Calculated properties

crystal  space group  case  theory  volume per atom [A^3/atom]
Sc3IrO6  R-3  +1% biaxial strain in the (0001) plane  SevenNet-l3i5 (machine-learned potential)  12.2